Simulation summary

1. TiPtPb (space group F-43m, No. 216): MACE-MPA-0 (machine-learned potential) volume of the conventional unit cell (12 atoms) 255.5 Å³
2. Zr4C3O (space group R-3m, No. 166): r2SCAN volume of the conventional unit cell (hexagonal axes, Z = 3) 310.1 Å³
3. BaIrNiAs2 (space group I-4m2, No. 119): PBEsol volume of the conventional unit cell 201.0 Å³, number of formula units Z 2
4. Mg2Cd2S2TeSe (space group P4/mmm, No. 123): r2SCAN volume of the conventional unit cell 177.1 Å³, number of formula units Z 1, volume per atom 22.13 Å³